{"compound": "monoclinic Tl₃LaBr₆", "space_group": "#14", "method": "r²SCAN+rVV10", "average QTAIM charge of Tl [e]": 0.70, "average QTAIM charge of La [e]": 2.00, "average QTAIM charge of Br [e]": -0.68}